Compound & Space group & Case & Theory & Remark & Result \\
\hline
CaCu$_{2}$F$_{8}$ & I422, tetragonal & free holes & r2SCAN with spin–orbit coupling & The undoped crystal's own electrons and holes change the coefficient by 10 μV/K or more up to 10¹⁸ per cm³ at 900 K, and the second set's often at heavier doping and lower temperature too. Those values hang on the gap, and on giving electrons and holes the same relaxation time. r2SCAN usually makes a gap too narrow. HSE06 gives these bands a gap of 3.84 eV; The holes are so heavy that they may hop rather than move in bands, which the calculation assumes & 900 K Seebeck coefficient when doped to 1e+18 carriers per cubic centimeter 862 μV/K; 900 K Seebeck coefficient when doped to 1e+19 carriers per cubic centimeter 686 μV/K; 900 K Seebeck coefficient when doped to 1e+20 carriers per cubic centimeter 488 μV/K; 900 K Seebeck coefficient when doped to 1e+21 carriers per cubic centimeter 288 μV/K \\
BiZn$_{2}$IrO$_{8}$ & Cmmm, orthorhombic & - & r2SCAN meta-GGA & - & abs(C$_{Q}$) for Zn 8.24 MHz; highest zero-field quadrupole resonance frequency of the Zn nuclei 2.18 MHz \\
In$_{2}$Ga$_{4}$O$_{9}$ & P$\bar{3}$c1, trigonal & neutral O vacancy, in the oxygen-rich limit & r2SCAN meta-GGA & - & defect formation energy 4.40 eV \\
Sc$_{6}$Fe$_{3}$Zn$_{3}$B$_{2}$C & C2/m, monoclinic & - & PBEsol+SOC & - & net spin moment 0.03 μ_B/atom \\
Hf$_{2}$W$_{2}$C$_{3}$ & C2/m, monoclinic & - & r2SCAN meta-GGA & - & DOS at E$_{F}$ 0.37 per eV per atom \\
Sc$_{2}$CBr$_{2}$ & R$\bar{3}$m, rhombohedral & - & r2SCAN+rVV10 & - & convex hull distance ΔE$_{hull}$ 0.0 meV per atom; cohesive energy per atom 5.35 eV atom⁻¹; volumetric mass density 4.38 g/cc \\
Ba$_{3}$V$_{1.8}$Nb$_{0.2}$O$_{8}$ & R$\bar{3}$m, rhombohedral & random substitutional alloy & HSE06 hybrid DFT & - & energy of the lowest conduction band near the k-point (0.42, 0, 0.93) above the valence-band top 5.45 eV; bandgap to the zone-center conduction band edge 5.67 eV; E$_{c}$(k) − E$_{VBM}$ at zone-boundary k = (0, 0.5, 1) 5.67 eV \\
tricalcium dinitride (Ca$_{3}$N$_{2}$) & C2/m, monoclinic & electron carriers & r2SCAN with spin–orbit coupling & - & 300 K Seebeck coefficient when doped to 1e+18 carriers per cubic centimeter -347 μV/K; 300 K Seebeck coefficient when doped to 1e+19 carriers per cubic centimeter -163 μV/K; 300 K Seebeck coefficient when doped to 1e+20 carriers per cubic centimeter -47 μV/K \\
Pt$_{4}$Zn$_{3}$Ga & Pmmm, orthorhombic & - & optB86b-vdW & - & cell volume per atom 14.4 Å^3/atom \\
Chevrel phase CaMo$_{6}$S$_{8}$ & - & - & r2SCAN+rVV10 & - & degree of current spin polarization (negative when minority-spin dominated) 0.00 %; rms Fermi velocity 1.69 10⁵ m/s; minimum plasma frequency over all directions 1.55 eV; ρλ product 35.0 10⁻¹⁶ Ω m²; best-axis ρλ product 29.4 10⁻¹⁶ Ω m²; product of bulk resistivity and mean free path along the least favourable axis 38.7 10⁻¹⁶ Ω m² \\
SrAu$_{2}$Zn & R$\bar{3}$m, rhombohedral & - & r2SCAN meta-GGA & - & unscreened Drude plasma frequency ħω_p 5.99 eV; lowest of the three principal unscreened plasma energies 3.44 eV; lowest bulk plasmon energy 7.65 eV; plasmonic quality factor −ε$_{1}$/ε$_{2}$ at 633 nm 1.2; solar absorptivity of the opaque material 32 %; visible light transmittance of a 10 nm film 42 % \\
AgMg$_{2}$InTe$_{4}$ & I$\bar{4}$2m, tetragonal & - & GW (G0W0@r2SCAN) & - & computed smallest direct gap 2.42 eV; quasiparticle residue at the top of the valence band 0.77; CBM quasiparticle weight Z 0.79; computed electronic band gap E$_{g}$ with SOC included 2.20 eV; computed smallest same-k valence-to-conduction gap with SOC 2.20 eV \\
TiNbAl$_{2}$Ge$_{2}$ & Amm2, orthorhombic & - & r2SCAN meta-GGA & - & shear modulus μ 87 GPa; Young's modulus E 214 GPa \\
orthorhombic ScGe(010) contact on hexagonal WS$_{2}$(0001) & - & - & r2SCAN+rVV10 with HSE06 band edges & this method failed a lab check: a barrier's change between two metals on one substrate & electron injection barrier 0.42 eV; hole injection barrier 1.08 eV \\
Mg$_{2}$NbB$_{6}$ & P6/mmm, hexagonal & - & r2SCAN meta-GGA & - & formation enthalpy -0.42 eV atom⁻¹ \\
scheelite-type BaMoO4 & I41/a & La on Ba's site & r2SCAN with HSE06 band edges & further charges may be stable & N$_{unpaired}$ (q = +1) 0.00; N$_{unpaired}$ (q = 0) 1 \\
Cu$_{2}$AlS$_{3}$ & Cc, monoclinic & - & Boltzmann equation in r2SCAN & - & average phonon linewidth-to-frequency ratio at 300 K from the Boltzmann transport equation with r2SCAN 2.15 % \\
diamond-cubic Ge & Fd-3m & C on Ge's site next to S on Ge's site & r2SCAN meta-GGA & - & pairing energy (energy released on pairing) for C$_{Ge}^{×}$ + S$_{Ge}^{•}$ → (C$_{Ge}$-S$_{Ge}$)$^{•}$ 0.58 eV; pairing energy (energy released on pairing) for C$_{Ge}^{×}$ + S$_{Ge}^{×}$ → (C$_{Ge}$-S$_{Ge}$)$^{×}$ 0.75 eV \\
FePd$_{5}$Sb & P4/mmm, tetragonal & uniaxially strained by -2.25% along [110] & MACE-MPA-0 (machine-learned potential) & - & E(ε) − E(0) 3.873 meV per atom; uniaxial tensile stress (negative in compression) -3.449 GPa \\
Rb5Au2I & I4/mcm & - & r2SCAN meta-GGA & - & mean atoms-in-molecules (AIM) basin volume for Rb 36.7 Å³; mean atoms-in-molecules (AIM) basin volume for Au 51.0 Å³; mean atoms-in-molecules (AIM) basin volume for I 69.3 Å³ \\
MgZn$_{2}$O$_{3}$ & Imm2, orthorhombic & - & r2SCAN meta-GGA & - & Mg–O nearest-neighbor distance 1.96 Å; Zn–O nearest-neighbor distance 1.97 Å \\
MgSnI$_{4}$ & P$\bar{3}$m1, trigonal & - & DD-r2SCANH with spin-orbit coupling & - & E$_{g}$^dir − E$_{g}$ (DD-r2SCANH) 0.09 eV \\
Y$_{3}$Pd$_{2}$Zn$_{3}$ & P$\bar{6}$2m, hexagonal & - & r2SCAN meta-GGA & - & DOS at E$_{F}$ 0.55 per eV per atom \\
BaSr$_{2}$As$_{2}$ & P$\bar{3}$m1, trigonal & free holes & HSE06 with spin–orbit coupling & - & maximum PF/τ at 300 K 25 ×10¹⁰ W/(m K² s); maximum PF/τ at 600 K 33 ×10¹⁰ W/(m K² s); maximum PF/τ at 900 K 34 ×10¹⁰ W/(m K² s) \\
dirubidium molybdate (Rb$_{2}$MoO$_{4}$) & C2/m, monoclinic & - & r2SCAN meta-GGA & - & computed band gap E$_{g}$ 4.89 eV \\
SnB4O7 & Pmn21 & - & r2SCAN meta-GGA & - & bulk modulus B$_{0}$ 146 GPa \\
As$_{2}$S$_{2}$Te & R3m, rhombohedral & - & optB88-vdW & - & cell volume per atom 23.9 Å^3/atom \\
Ge$_{18}$As$_{11}$Te$_{53}$Se$_{18}$ glass & - & - & r2SCAN with HSE06's shift & a learned potential made the glass & refractive index at 1550 nm 3.713 \\
orthorhombic-I HfO2 & Pbca & O vacancy, site 8c at 0.0 0.02 0.74 & HSE06 hybrid DFT & further charges may be stable & zero-phonon energy for hole capture at a centre of charge +1 3.90 eV; reorganization energy for hole capture by the q = +1 defect 1.42 eV; average vibrational quantum for hole capture by a center of charge +1 49 meV; lower bound on the Huang–Rhys factor S for hole capture in charge state +1 29.0; classical hole capture barrier from the configuration coordinate diagram (initial charge +1) 1.08 eV; peak emission energy E$_{em}$ for hole capture at charge +1 (if radiative) 2.48 eV \\
C$_{14}$H$_{30}$N$_{2}$O$_{14}$ & P$\bar{1}$, triclinic & - & r2SCAN+rVV10 & - & shear modulus μ 7.7 GPa; Young's modulus E 20.7 GPa; Poisson coefficient 0.34; volumetric mass density 1.59 g/cc; bulk modulus −V(∂P/∂V) 18.2 GPa; universal elastic anisotropy index 3.6 \\
LiTi$_{2}$O$_{4}$ spinel & - & element: H & r2SCAN meta-GGA & - & avg. E$_{bind}$ per interstitial H atom -0.40 eV; volumetric strain ΔV/V$_{0}$ due to filling with H 69.7 % \\
thallous telluride (Tl$_{2}$Te) & P6$_{3}$/mmc, hexagonal & - & r2SCAN+rVV10 & - & shear modulus μ 7 GPa; Young's modulus E 19 GPa \\